Calculated properties

| crystal | space group | system | method | remark | result |
|---|---|---|---|---|---|
| Sm5Tl3 | I4/mcm | - | r²SCAN | - | density ρ 9.48 g/cm³ |
| Hf3TiN5 | No. 12 | - | r²SCAN | - | density ρ 10.64 g/cm³; energy above the convex hull of competing phases 27 meV atom⁻¹; energy of cohesion 7.16 eV per atom; DOS at the Fermi level 0.22 per eV per atom |
| a-Al0.89Hf0.11O1.55 | - | - | r²SCAN+rVV10 | a learned potential made the glass | density ρ 4.035 g/cm³; Young's modulus 160.052 GPa; mean cationic coordination number ⟨CN⟩ 4.732; mean bond distance 1.850 Å; ΔE_form -3.286 eV per atom |
| a-Zr0.95Lu0.05O1.98 | - | - | r²SCAN+rVV10 | a learned potential made the glass | density ρ 5.595 g/cm³; Young's modulus 127.907 GPa; mean cationic coordination number ⟨CN⟩ 6.468; mean bond distance 2.140 Å; ΔE_form -3.660 eV per atom |
| CrPd2Ni3P3 | No. 38 | - | r²SCAN | - | density ρ 8.099 g/cm³; average distance from each atom to its closest neighbor 2.293 Å; unit-cell parameter a 3.575 Å; lattice parameter b 10.15 Å; unit-cell parameter c 6.031 Å; average nearest-neighbor distance around Pd (CN = 11) 2.643 Å |
| NixZn1−xTiO3 (x = 0.75) | No. 148 | randomly substituted solid solution | r²SCAN+U | - | density ρ 5.10 g/cm³; deviation from Vegard's law, (V − V_Vegard)/V_Vegard 0.0 % |
| Y11CuW12O48 | No. 1 | - | r²SCAN+U | - | density ρ 7.16 g/cm³; energy above the convex hull of competing phases 99 meV atom⁻¹ |
| Na2Nb6C3O6 | No. 193 | - | r²SCAN | - | density ρ 5.90 g/cm³; energy above the convex hull of competing phases 65 meV atom⁻¹; energy of cohesion 6.58 eV per atom; DOS at the Fermi level 0.22 per eV per atom |